Calculated properties

We ran r²SCAN+rVV10 with HSE06 band edges on S on O's site in C20H14N2O8 (P-1) (site 2i at 0.01 0.84 0.11, in equilibrium with the phases into which the crystal would decompose) and found that its formation energy (charge 0, Fermi level at VBM) is 0.39 eV.
When LaInSeTe (R3m, #160) is calculated with BLYP, the softest optical mode frequency at q = 0 (negative if unstable) is 38.56 cm^-1.
We ran r²SCAN+rVV10 shifted to the HSE06 gap on C5H8N6O (P-1, #2) and found that its absorption threshold for vertical transitions at α = 1 μm⁻¹ is 4.23 eV, its calculated energy difference ΔE (absorption onset minus band gap) is 0.07 eV, its absorption threshold for vertical transitions at α = 10 μm⁻¹ is 4.31 eV, its direct optical absorption coefficient α at λ = 589 nm is 0.00 per μm and its η_max of an ideal 0.5 μm thick solar cell (direct transitions only) is 0.0 %.
When an O–Ga defect pair (O_i–Ga_Si) in 4H-SiC is calculated with HSE06, the metastable (2-/3-) CTL above the VBM is 1.98 eV and the metastable (2-/3-) CTL below the CBM is 1.16 eV.
We ran r²SCAN+U on Ni2NbBO6 (Pnma, #62) and found that its bulk elastic modulus is 194 GPa.
When Cu5P (C2/m, #12) is calculated with r2SCAN, the Vzz at the P nucleus is -0.72 ×10²¹ V/m² and the quadrupole asymmetry parameter for phosphorus is 0.54.
We ran r2SCAN on ScTa6C3S6 (C2/m, #12) and found that its 400–700 nm absorption cross section per volume of a sphere in water in the small-particle limit is 17 μm²/μm³ and its 700–1350 nm absorption cross section per volume of a sphere in water in the small-particle limit is 9.2 μm²/μm³.
When C12H13NO (P21, #4) is calculated with r²SCAN with spin–orbit coupling, the valence-band spin splitting is 0.00 meV and the magnitude of the conduction-band spin splitting is 0.00 meV.
We ran LDA on CdBiS2I (C2/m) and found that its harmonic mean of the directional hole effective masses is 0.841 m_e.
We ran r²SCAN+rVV10 on BiNi2Te3 (C2/m, #12) and found that its maximum ρλ over the transport axes is 41.7 ×10⁻¹⁶ Ω m².
When Hf4CoAl (I422, #97) is calculated with PBEsol (remark: without LO-TO splitting), the highest phonon wavenumber at q = 0 (without LO–TO splitting) is 347 cm^-1.
When BaPtIrO6 (P312) is calculated with r2SCAN, the ΔE_hull is 17 meV/atom, the energy of cohesion is 4.85 eV atom⁻¹, the ρ_calc is 7.47 g/cc and the E_form (SOC) is -1.333 eV atom⁻¹.